SevenNet-l3i5 (machine-learned potential) gives half-Heusler TiPtGe (at 15 GPa) an average volume per atom of 16.5 A^3/atom.

DFT (r2SCAN) gives ScTi2GaC in P4/mmm a principal component of the electric field gradient at the scandium site of -9.22 ×10²¹ V/m², an EFG asymmetry parameter η at the Sc site of 0.00, a Sc NQCC (absolute value) of 49.0 MHz, a highest ν_NQR(Sc) of 10.5 MHz, a principal component of the electric field gradient at the titanium site of -14.1 ×10²¹ V/m² and an EFG asymmetry parameter η at the Ti site of 0.17.